{"compound": "rhombohedral MgB9N", "space_group": "No. 166", "method": "r²SCAN", "root-mean-square displacement of Mg along one axis at 0 K [Å]": 0.062, "root-mean-square displacement of B along one axis at 0 K [Å]": 0.050, "root-mean-square displacement of N along one axis at 0 K [Å]": 0.045}
{"compound": "cubic Ni6La6P17", "space_group": "No. 217", "method": "r²SCAN", "root-mean-square displacement of La along one axis at 0 K [Å]": 0.036, "root-mean-square displacement of Ni along one axis at 0 K [Å]": 0.042, "root-mean-square displacement of P along one axis at 0 K [Å]": 0.047}
{"compound": "triclinic Dy2CuS2O14Te2", "space_group": "No. 2", "method": "r²SCAN", "root-mean-square displacement of Dy along one axis at 0 K [Å]": 0.032, "root-mean-square displacement of Cu along one axis at 0 K [Å]": 0.041, "root-mean-square displacement of Te along one axis at 0 K [Å]": 0.034, "root-mean-square displacement of S along one axis at 0 K [Å]": 0.041, "root-mean-square displacement of O along one axis at 0 K [Å]": 0.060}
{"compound": "rock salt TiC", "space_group": "No. 225", "method": "r²SCAN", "root-mean-square displacement of Ti along one axis at 0 K [Å]": 0.035, "root-mean-square displacement of C along one axis at 0 K [Å]": 0.050}